Simulation summary

| formula | symmetry | method | result |
|---|---|---|---|
| MoCuTeO6 | P-421m, #113 | r2SCAN+U+rVV10 | μ0M 0.10 T |
| intermetallic LaNi5In | P63/mmc, #194 | r²SCAN | μ0M 0.16 T; P(EF) -38 % |
| BaEuMgAs2 (barium europium magnesium arsenide) | Cmc21, #36 | r2SCAN+rVV10 | μ0M 0.56 T; P(EF) 88 % |
| Li6TcO6 (lithium technetium oxide) | P-1, #2 | r²SCAN | μ0M 0.094 T; P(EF) 100 % |
| Ti5Ga2Si | I4/mcm | r²SCAN | μ0M 0.37 T; P(EF) -8 % |
| K4LiCe3Se8 | R-3m | r2SCAN+rVV10 | μ0M 0.025 T; P(EF) 100 % |
| intermetallic SrY3 | P-6m2, #187 | r²SCAN | μ0M 0.009 T; P(EF) -35 % |
| BiMgCrO5 (bismuth magnesium chromium oxide) | P21/c, #14 | r2SCAN+U | μ0M 0.11 T |
| TlBa2MnCl8 (thallium barium manganese chloride) | P-1, #2 | r2SCAN+U+rVV10 | μ0M 0.14 T |
| Rb5Pu2O12 | P-1, #2 | r²SCAN | μ0M 0.028 T |
| intermetallic Mn4Ni5Zn | P4/mmm, #123 | r²SCAN | μ0M 1.85 T; P(EF) -23 % |
| CsRbV2Br8 (cesium rubidium vanadium bromide) | R-3, #148 | r2SCAN+U+rVV10 | μ0M 0.11 T |
| Fe2Ni7 | P-62m | r²SCAN | μ0M 1.26 T; P(EF) -63 % |
| CsLiUTe3 | Cmcm | r2SCAN+rVV10 | μ0M 0.11 T |
| NaSrPuCl6 (sodium strontium plutonium chloride) | P-31c, #163 | r2SCAN+rVV10 | μ0M 0.22 T |
| intermetallic Y2CoPd | P4/mmm, #123 | r²SCAN | μ0M 0.12 T; P(EF) 30 % |
| LaScSb (lanthanum scandium antimonide) | I4/mmm, #139 | r²SCAN | μ0M 0.24 T; absolute spin polarisation at the Fermi level 28 %; magnetic energy difference ΔE = E_other − EFM (lowest-energy other order) 7 meV per magnetic atom |
| intermetallic Sr5In2Sn | I4/mcm, #140 | r²SCAN | μ0M 0.048 T; P(EF) 47 % |
| Sr4Nb3MoO12 | Im-3m | r2SCAN+U | μ0M 0.044 T; P(EF) -100 % |
| Tl2ZnNp3O12 (thallium zinc neptunium oxide) | C2/m, #12 | r²SCAN | μ0M 0.037 T; P(EF) 100 % |
| K4MnF6 (potassium manganese fluoride) | R-3c, #167 | r2SCAN+U | μ0M 0.31 T |
| Ni(H2PO2)2·6H2O | C2/c, #15 | r2SCAN+rVV10 | μ0M 0.094 T |
| Sc4Si2C | C2/m, #12 | r²SCAN | μ0M 0.19 T; P(EF) 33 % |
| intermetallic VNi14Sn | P4/mmm, #123 | r²SCAN | μ0M 0.40 T; P(EF) -74 % |